CoSBr (space group Pmmn) by r2SCAN+rVV10 shifted to the HSE06 gap => photovoltaic efficiency limit of a 0.5 μm film from direct optical transitions 27.4 %